Simulation summary

compound & space group & functional & lowest direct exciton energy (G0W0+BSE) [eV] & calculated exciton binding energy Eb accounted for in the optical band gap [eV] \\
\hline
Mg2 O5 Te1 & C2/c & G0W0 with the Bethe-Salpeter equation (from r2SCAN) & 4.94 & 0.80 \\